Calculated properties

orthorhombic YAuGa in Pnma by r2SCAN => mean atomic volume 20.6 A^3/atom
monoclinic Mg2SiGeN4 in Pc by PBEsol => mean clamped-ion dielectric constant 4.715, directionally averaged long-wavelength refractive index 2.171
tetragonal Ti2MnPt in P4/mmm by r2SCAN => B0 204 GPa
tetragonal BiIn2S4 in P4/nnc, at 600 K by r2SCAN+rVV10 => κL 1.1 W/mK, lattice contribution to thermal conductivity in the isotopically pure limit 1.1 W/mK, lattice thermal conductivity κL for 100 nm grains 0.94 W/mK, lattice thermal diffusivity 0.75 mm²/s, constant-volume volumetric heat capacity ρc_v 1.50 MJ/(m³ K), mode-heat-capacity-weighted average anharmonic linewidth as a percentage of frequency 7.3
MoSe4Cl in P-1 by r2SCAN + SOC => spin-splitting energy ΔE (VB) 0.00 meV, k-linear spin-splitting coefficient of the valence band 0.00 eV Å, conduction-band spin splitting 0.00 meV, CB spin-splitting coefficient α 0.00 eV Å
Sc2Ni2Si3 in Cmcm by r2SCAN => 450 nm reflectance 44 %, 550 nm reflectance 51 %, 633 nm reflectance 52 %, 650 nm reflectance 51 %
B-Nb2O5 in C2/c, C on Nb's site by r2SCAN with HSE06 band edges => transition level (-/3+) above Ev 1.75 eV, transition level (-/3+) below Ec 2.32 eV
(11-20)-oriented trigonal K5BaNb6O18 surface in P-3m1 by r2SCAN => specific surface energy 1.08 J m⁻²
monoclinic Zn2Hg2SeTe3 in Cm by WC => computed electronic band gap 0.00 eV
sigma-Ni2P2O7 in P21/c, at 300 K by r2SCAN+U => κL ∥ a (within one 100 nm grain) 2.9 W/mK, b-axis κph within one 100 nm crystallite 2.4 W/mK, lattice thermal conductivity κL of an individual 100 nm crystallite along the c axis 2.7 W/mK
(110)-oriented orthorhombic CrIr5 surface in Amm2, 5.7 Å film by r2SCAN (remark: doubtful) => density of states N(E) averaged over approximately EF ± 0.2 eV 0.986 states/eV per atom, spin polarisation of the electronic states near the Fermi level -4.30 %, maximum local spin moment 3.059 Bohr magnetons
Ba2OTe(001) (P4/nmm)/MoTe2(0001) (P6_3/mmc) by r2SCAN+rVV10 => interface separation energy 0.327 J m⁻², minimum distance across the interface d_min 3.73 Å, interfacial dipole energy -0.429 eV